compound & symmetry & theory & resistivity at 300 K (a) [μΩ cm] & resistivity at 300 K (c) [μΩ cm] \\
\hline
NbW$_{6}$Mo & P4/mmm, no. 123 & r²SCAN & 5.8 & 6.0 \\
NiPdP & P$\bar{6}$2m, no. 189 & r²SCAN & 42 & 41 \\
BaPt$_{5}$ & P6/mmm, no. 191 & r²SCAN & 23 & 17 \\